Computed values

The (11-20) surface of AgCoF3 (space group R-3c) (ending in 2 F over F) was studied in r2SCAN+U, where its sphere-integrated magnetic moment of the topmost cobalt atoms equals 2.56 Bohr magnetons.
Within r2SCAN+U, the (12-1) surface of BaMgMnF7 (space group P21/c) (ending in 4 F over F) is found to have a sphere-integrated magnetic moment of the topmost manganese atoms of 3.18 Bohr magnetons.
Within r2SCAN+rVV10, the (001) surface plane of monoclinic PdH2S4O14 (space group P2_1/c, No. 14) (O termination above O and O) is found to have a sphere-integrated magnetic moment of the topmost palladium atoms of 0.00 Bohr magnetons.
Within r2SCAN+U, the (01-12) surface plane of rhombohedral CeSc3(BO3)4 (space group R32, No. 155) (half a layer of O termination above ScB, half a layer of O and O) is found to have a sphere-integrated magnetic moment of the topmost cerium atoms of 0.93 Bohr magnetons.
The (110) surface plane of tetragonal Ti8Al (space group I4/mmm, No. 139) (3 Ti termination above Ti2Al) was studied in r2SCAN meta-GGA, where its sphere-integrated magnetic moment of the topmost titanium atoms equals 0.68 Bohr magnetons.
The (112) surface plane of orthorhombic NiSO4 (space group Cmcm, No. 63) (O termination above O and O) was studied in r2SCAN+U, where its sphere-integrated magnetic moment of the topmost nickel atoms equals 1.69 Bohr magnetons.
The (010) surface of NbCo2B (space group P21/c) (ending in 2 Co over NbB) was studied in r2SCAN meta-GGA, where its sphere-integrated magnetic moment of the topmost cobalt atoms equals 1.38 Bohr magnetons.
The (114) surface plane of tetragonal Mn3Co (space group I4/mmm, No. 139) (Mn3Co termination above Mn3Co) was studied in r2SCAN meta-GGA, where its sphere-integrated magnetic moment of the topmost manganese atoms equals 3.75 Bohr magnetons and its sphere-integrated magnetic moment of the topmost cobalt atoms equals 1.73 Bohr magnetons.
Within r2SCAN meta-GGA, the (11-2) surface plane of monoclinic CaCr(PO4)2 (space group C2/m, No. 12) (O termination above O) is found to have a sphere-integrated magnetic moment of the topmost chromium atoms of 1.65 Bohr magnetons.
Within r2SCAN meta-GGA, the (001) surface plane of monoclinic Na2CuV2O4F6·2H2O (space group P2_1/c, No. 14) (H termination above H and O) is found to have a sphere-integrated magnetic moment of the topmost copper atoms of 0.70 Bohr magnetons.
The (110) surface plane of double perovskite Ba2NiWO6 (2 O termination above Ba2NiWO2) was studied in r2SCAN+U, where its sphere-integrated magnetic moment of the topmost nickel atoms equals 1.60 Bohr magnetons.
Within r2SCAN+U, the (01-11) surface plane of trigonal Fe2ScF9 (space group P-3m1, No. 164) (half a layer of F termination above Fe2ScF6) is found to have a sphere-integrated magnetic moment of the topmost iron atoms of 3.96 Bohr magnetons.
Within r2SCAN+U, the (100) surface of Mn2SiO4 (space group Pnma) (ending in Mn over 2 O) is found to have a sphere-integrated magnetic moment of the topmost manganese atoms of 3.84 Bohr magnetons.
Within r2SCAN meta-GGA, the (001) surface plane of tetragonal Ba2CoAuN (space group P4/mmm, No. 123) (half a layer of CoAu termination above Ba2N) is found to have a sphere-integrated magnetic moment of the topmost cobalt atoms of 1.77 Bohr magnetons.
The (110) surface plane of monoclinic Ba2AgMoO6 (space group C2/m, No. 12) (half a layer of Ag termination above BaO2) was studied in r2SCAN meta-GGA, where its sphere-integrated magnetic moment of the topmost silver atoms equals 0.00 Bohr magnetons.
Within r2SCAN meta-GGA, the (100) surface plane of tetragonal MnIr8 (space group I4/mmm, No. 139) (half a layer of MnIr2 termination above 3 Ir) is found to have a sphere-integrated magnetic moment of the topmost manganese atoms of 4.07 Bohr magnetons and a sphere-integrated magnetic moment of the topmost iridium atoms of 0.24 Bohr magnetons.